First-principles data

When Sr3Sc2O5Cl2 in I4/mmm is calculated with r2SCAN, the average volume per atom is 16.6 Å3/atom. When the (107) surface of Hf2Hg in I4/mmm is calculated with r²SCAN+rVV10, the surface formation energy is 1.94 J/m². We ran r2SCAN on Cu2HgSnTe3S in Cm and found that its formation enthalpy is -0.22 eV per atom. We ran AM05 on tetragonal Co<sub>2</sub>B in I4/mcm (ferromagnetic (001) planes stacked antiferromagnetically) (remark: doubtful: it includes the strain energy of another functional's geometry) and found that its ΔE vs. the FM-initialized calculation is 61.75 meV per Co atom. When monoclinic LiAlF<sub>4</sub> in C2/c is calculated with r²SCAN shifted to the HSE06 gap, the RI (long-wavelength limit) is 1.32, the high-frequency dielectric constant is 1.75, the refractive index at 589 nm is 1.33, the long-wavelength birefringence is 0.006, the birefringence Δn at 589 nm is 0.006 and the V-number is 140. When tetragonal Ti<sub>4</sub>Nb<sub>3</sub>(001) in I4/mmm (film thickness 11.1 Å) is calculated with r²SCAN+D3(BJ), the WF is 3.71 eV. When tetragonal Rh<sub>3</sub>Ir in I4/mmm is calculated with r2SCAN, the Rh-4d N(E<sub>F</sub>) per eV per Rh atom is 1.11 and the Ir-5d N(E<sub>F</sub>) per eV per Ir atom is 0.87. When tetragonal TaCo<sub>3</sub>Al<sub>2</sub> in P4/mmm is calculated with MACE-MPA-0 (machine-learned potential), the G<sub>Hill</sub> is 88.40 GPa, the polycrystalline Young's modulus (Hill) is 230.6 GPa, the elastic constant C<sub>11</sub> is 297.7 GPa, the elastic constant C<sub>12</sub> is 128.1 GPa, the elastic constant C<sub>13</sub> is 154.2 GPa and the elastic constant C<sub>33</sub> is 298.8 GPa. When monoclinic Hf<sub>2</sub>MnGa<sub>2</sub> in C2/m is calculated with r²SCAN + spin-orbit coupling, the orbital magnetic moment of manganese with spins along [302] is -0.017 μB and the orbital magnetic moment of manganese with spins along the b axis is -0.017 μB. When tetragonal MgPd<sub>3</sub>Al<sub>2</sub>(100) in P4/mmm (terminated by half a layer of MgAl<sub>2</sub>, with 3 Pd beneath) is calculated with r2SCAN, the WF is 3.60 eV. We ran r²SCAN+rVV10 on monoclinic Ca<sub>6</sub>Se<sub>5</sub> in C2/m and found that its mean Bader effective charge Q<sub>B</sub> of Ca is 1.43 e and its mean Bader effective charge Q<sub>B</sub> of Se is -1.54 e. When trigonal Ra<sub>3</sub>CdNb<sub>2</sub>O<sub>9</sub> in P-3m1 is calculated with r²SCAN + spin-orbit coupling, the spin splitting of the valence band is 0.00 meV, the linear spin-splitting coefficient for holes is 0.00 eV Å, the magnitude of the conduction-band spin splitting is 0.00 meV and the linear spin-splitting coefficient of the conduction band is 0.00 eV Å. When monoclinic C<sub>6</sub>H<sub>6</sub>IAs in P2<sub>1</sub>/m is calculated with r²SCAN+D3(BJ), the m<sub>e</sub>* is 1.28 m₀. When Cu2(OH)3Cl in Pnma is calculated with r2SCAN, the stiffness matrix element C<sub>44</sub> is 40.0 GPa, the stiffness matrix element C<sub>55</sub> is 20.9 GPa and the stiffness matrix element C<sub>66</sub> is 13.4 GPa. We ran r2SCAN on tetragonal Li<sub>12</sub>AgTi<sub>5</sub>Si<sub>6</sub>O<sub>29</sub> in P4mm and found that its maximum local magnetic moment is 0.39 μB, its saturation magnetization is 0.00 T and its ferromagnetic stabilization energy relative to the lowest competing magnetic order is -66 meV per magnetic atom. We ran r2SCAN on a neutral missing antimony atom (site 4 of 4) in triclinic In<sub>5</sub>Ga<sub>3</sub>As<sub>4</sub>Sb<sub>4</sub> in P1 (32 atoms per supercell, pure elements as reference) and found that its energy of formation is 2.23 eV. When tetragonal PuP<sub>2</sub>S<sub>6</sub> in P4<sub>2</sub>/m is calculated with r²SCAN+rVV10, the largest sphere-integrated spin magnetic moment is 4.12 μB. We ran r2SCAN on tetragonal Sr<sub>2</sub>RhPt<sub>3</sub>Sn<sub>4</sub> in P-4m2 and found that its Pt–Sn nearest-neighbor distance is 2.66 Å, its Rh–Sn nearest-neighbor distance is 2.66 Å and its Sr–Sn nearest-neighbor distance is 3.50 Å. When monoclinic Tl<sub>2</sub>MnNp<sub>2</sub>Se<sub>6</sub> in C2/m is calculated with r²SCAN+rVV10, the E(VB) − E(VB−1) in the spin channel of the valence-band maximum is 0.06 eV. We ran r²SCAN+U on CdMnV2O7 in C2 and found that its formation enthalpy is -2.20 eV per atom. When KNi(CO3)2 in R-3 is calculated with HSE06, the largest absolute integrated magnetization in any Ni atomic sphere is 1.57 μB. When rhombohedral Fe<sub>3</sub>NiS<sub>6</sub> in R-3 is calculated with PET-OMat-S (machine-learned potential), the formation enthalpy is -0.34 eV per atom. When triclinic C<sub>4</sub>H<sub>17</sub>MnN<sub>3</sub>O<sub>10</sub>S in P-1 is calculated with HSE06, the largest absolute integrated magnetization in any Mn atomic sphere is 4.31 μB. When tetragonal Pt<sub>2</sub>CuIn in P4/mmm is calculated with r2SCAN, the bulk elastic modulus is 190 GPa.